Calculations on orthorhombic perovskite GdGaO3 (absolute temperature 600 K) with r²SCAN yield a lattice thermal conductivity of 3.6 W/(m K), an isotopically pure lattice thermal conductivity of 3.6 W/(m K), a lattice thermal conductivity in 100 nm grains of 2.9 W/(m K), a lattice thermal diffusivity of 1.0 mm²/s, an isochoric heat capacity of 3.46 MJ/(m³ K) and a heat capacity weighted anharmonic linewidth percent of frequency of 5.3.

With r2SCAN+rVV10, we obtain for BaCa2Bi2 [No. 164] (absolute temperature 600 K) a lattice thermal conductivity of 1.4 W/(m K), an isotopically pure lattice thermal conductivity of 1.4 W/(m K), a lattice thermal conductivity in 100 nm grains of 1.1 W/(m K), a lattice thermal diffusivity of 1.3 mm²/s, an isochoric heat capacity of 1.03 MJ/(m³ K) and a heat capacity weighted anharmonic linewidth percent of frequency of 2.9.

Calculations on leningradite (PbCu3V2O8Cl2) (absolute temperature 300 K) with r²SCAN yield a lattice thermal conductivity (a) of 1.6 W/(m K), a lattice thermal conductivity (b) of 1.1 W/(m K) and a lattice thermal conductivity (c) of 1.8 W/(m K).

Calculations on InAlTe3 [No. 9] (absolute temperature 300 K) with r2SCAN+rVV10 yield a lattice thermal conductivity (a) of 2.6 W/(m K), a lattice thermal conductivity (b) of 1.8 W/(m K) and a lattice thermal conductivity (c) of 2.8 W/(m K).

With r2SCAN+rVV10, we obtain for GaTeF [No. 58] (absolute temperature 300 K) a lattice thermal conductivity of 1.9 W/(m K), an isotopically pure lattice thermal conductivity of 1.9 W/(m K), a lattice thermal conductivity in 100 nm grains of 1.4 W/(m K), a lattice thermal diffusivity of 1.2 mm²/s, an isochoric heat capacity of 1.65 MJ/(m³ K) and a heat capacity weighted anharmonic linewidth percent of frequency of 3.2.

With r2SCAN+rVV10, we obtain for CdSc2Se4 [Fd-3m] (at 300 K) a lattice thermal conductivity of 4.9 W/(m K), an isotopically pure lattice thermal conductivity of 5.0 W/(m K), a lattice thermal conductivity in 100 nm grains of 2.6 W/(m K), a lattice thermal diffusivity of 3.2 mm²/s, an isochoric heat capacity of 1.55 MJ/(m³ K) and a heat capacity weighted anharmonic linewidth percent of frequency of 1.6.

Calculations on Li2ZnSiO4 [No. 31] (absolute temperature 600 K) with r²SCAN yield a lattice thermal conductivity (a) of 8.1 W/(m K), a lattice thermal conductivity (b) of 4.7 W/(m K) and a lattice thermal conductivity (c) of 7.3 W/(m K).

With r²SCAN, we obtain for MgZn2TeO6 [No. 15] (absolute temperature 300 K) a lattice thermal conductivity (a) of 9.7 W/(m K), a lattice thermal conductivity (b) of 12 W/(m K) and a lattice thermal conductivity (c) of 14 W/(m K).

With r2SCAN+rVV10, we obtain for Ca3Cu2O4Br2 [No. 139] (absolute temperature 600 K) a lattice thermal conductivity (a) of 2.9 W/(m K) and a lattice thermal conductivity (b) of 2.9 W/(m K).

Calculations on HP-KB3O5 [C2/c] (at 300 K) with r²SCAN yield a lattice thermal conductivity (a) of 2.6 W/(m K), a lattice thermal conductivity (b) of 2.8 W/(m K) and a lattice thermal conductivity (c) of 3.8 W/(m K).

With r²SCAN, we obtain for weberite-type Sm3TaO7 [No. 20] (absolute temperature 300 K) a lattice thermal conductivity of 3.1 W/(m K), an isotopically pure lattice thermal conductivity of 3.1 W/(m K), a lattice thermal conductivity in 100 nm grains of 2.2 W/(m K), a lattice thermal diffusivity of 1.3 mm²/s, an isochoric heat capacity of 2.35 MJ/(m³ K) and a heat capacity weighted anharmonic linewidth percent of frequency of 3.2.

Calculations on Na4Ag2AsP [No. 38] (absolute temperature 300 K) with r²SCAN yield a lattice thermal conductivity of 1.4 W/(m K), an isotopically pure lattice thermal conductivity of 1.4 W/(m K), a lattice thermal conductivity in 100 nm grains of 1.1 W/(m K), a lattice thermal diffusivity of 0.76 mm²/s, an isochoric heat capacity of 1.80 MJ/(m³ K) and a heat capacity weighted anharmonic linewidth percent of frequency of 4.6.

Calculations on CoCrS2 [P-4m2] (at 300 K) with r2SCAN+rVV10 (remark: metallic, and in good metals electrons carry most of the heat; the lattice part leaves out scattering by electrons, so may be too high) yield a lattice thermal conductivity (a) of 34 W/(m K), a lattice thermal conductivity (b) of 34 W/(m K) and a lattice thermal conductivity (c) of 3.1 W/(m K).

Calculations on Sr3BiN [No. 194] (absolute temperature 300 K) with r2SCAN+rVV10 yield a lattice thermal conductivity (a) of 1.7 W/(m K), a lattice thermal conductivity (b) of 1.7 W/(m K) and a lattice thermal conductivity (c) of 6.4 W/(m K).

Calculations on hexagonal RbZnF3 (absolute temperature 300 K) with r²SCAN yield a lattice thermal conductivity of 2.0 W/(m K), an isotopically pure lattice thermal conductivity of 2.0 W/(m K), a lattice thermal conductivity in 100 nm grains of 1.7 W/(m K), a lattice thermal diffusivity of 0.76 mm²/s, an isochoric heat capacity of 2.60 MJ/(m³ K) and a heat capacity weighted anharmonic linewidth percent of frequency of 4.6.

With r²SCAN, we obtain for Cu2ScO4 [No. 15] (absolute temperature 300 K) a lattice thermal conductivity of 13 W/(m K), an isotopically pure lattice thermal conductivity of 13 W/(m K), a lattice thermal conductivity in 100 nm grains of 8.5 W/(m K), a lattice thermal diffusivity of 4.0 mm²/s, an isochoric heat capacity of 3.20 MJ/(m³ K) and a heat capacity weighted anharmonic linewidth percent of frequency of 1.1.

With r²SCAN, we obtain for Zn3BeO4 [No. 121] (absolute temperature 600 K) a lattice thermal conductivity of 9.6 W/(m K), an isotopically pure lattice thermal conductivity of 9.9 W/(m K), a lattice thermal conductivity in 100 nm grains of 6.0 W/(m K), a lattice thermal diffusivity of 2.6 mm²/s, an isochoric heat capacity of 3.68 MJ/(m³ K) and a heat capacity weighted anharmonic linewidth percent of frequency of 2.3.

With r2SCAN+U, we obtain for RbV(SO4)2 [R-3] (at 600 K) a lattice thermal conductivity of 1.4 W/(m K), an isotopically pure lattice thermal conductivity of 1.4 W/(m K), a lattice thermal conductivity in 100 nm grains of 1.3 W/(m K), a lattice thermal diffusivity of 0.54 mm²/s, an isochoric heat capacity of 2.54 MJ/(m³ K) and a heat capacity weighted anharmonic linewidth percent of frequency of 7.0.

With r2SCAN+rVV10, we obtain for Ba3FeUS6 [R-3c] (at 300 K) a lattice thermal conductivity (a) of 1.4 W/(m K), a lattice thermal conductivity (b) of 1.4 W/(m K) and a lattice thermal conductivity (c) of 1.9 W/(m K).

With r²SCAN, we obtain for ZnMnScS4 [No. 74] (absolute temperature 300 K) (remark: metallic, and in good metals electrons carry most of the heat; the lattice part leaves out scattering by electrons, so may be too high) a lattice thermal conductivity of 5.5 W/(m K), an isotopically pure lattice thermal conductivity of 5.5 W/(m K), a lattice thermal conductivity in 100 nm grains of 3.1 W/(m K), a lattice thermal diffusivity of 2.8 mm²/s, an isochoric heat capacity of 1.93 MJ/(m³ K) and a heat capacity weighted anharmonic linewidth percent of frequency of 2.6.

With r²SCAN, we obtain for CaLa2B10O19 [C2] (at 600 K) a lattice thermal conductivity of 2.8 W/(m K), an isotopically pure lattice thermal conductivity of 2.8 W/(m K), a lattice thermal conductivity in 100 nm grains of 2.4 W/(m K), a lattice thermal diffusivity of 0.86 mm²/s, an isochoric heat capacity of 3.21 MJ/(m³ K) and a heat capacity weighted anharmonic linewidth percent of frequency of 2.5.

With r²SCAN, we obtain for PbPdF4 [No. 140] (absolute temperature 300 K) a lattice thermal conductivity (a) of 1.7 W/(m K), a lattice thermal conductivity (b) of 1.7 W/(m K) and a lattice thermal conductivity (c) of 2.3 W/(m K).

With r2SCAN+rVV10, we obtain for VWSe2S2 [No. 187] (absolute temperature 600 K) a lattice thermal conductivity of 26 W/(m K), an isotopically pure lattice thermal conductivity of 28 W/(m K), a lattice thermal conductivity in 100 nm grains of 14 W/(m K), a lattice thermal diffusivity of 13 mm²/s, an isochoric heat capacity of 2.09 MJ/(m³ K) and a heat capacity weighted anharmonic linewidth percent of frequency of 1.0.

Calculations on KPd2O3 [No. 166] (absolute temperature 600 K) with r²SCAN yield a lattice thermal conductivity of 4.1 W/(m K), an isotopically pure lattice thermal conductivity of 4.1 W/(m K), a lattice thermal conductivity in 100 nm grains of 3.3 W/(m K), a lattice thermal diffusivity of 1.7 mm²/s, an isochoric heat capacity of 2.34 MJ/(m³ K) and a heat capacity weighted anharmonic linewidth percent of frequency of 2.1.